Calculated properties

r2SCAN predicts that Zr$_3$NiCu$_2$ (Cmmm, no. 65) has a rigidity modulus of 33.9 GPa, a Young's modulus of 93.6 GPa, a Poisson's ratio ν of 0.38, a D$_{calc}$ of 7.49 g/cm^3 and a bulk modulus of 128 GPa.
r2SCAN predicts that VNi$_{12}$Sn$_3$ (P4/mmm, no. 123) has a rigidity modulus of 92.7 GPa, a Young's modulus of 240 GPa, a Poisson's ratio ν of 0.30, a D$_{calc}$ of 9.52 g/cm^3, a bulk modulus of 197 GPa and a Ranganathan–Ostoja-Starzewski anisotropy index of 0.31.